At the HSE06 level, MgO4PdZn [Imma] shows a calculated energy gap of 2.40 eV. At the r2SCAN+U+rVV10 level, Br5HgKMn [C2/c] shows a magnetization M of 0.00 Bohr magnetons per atom.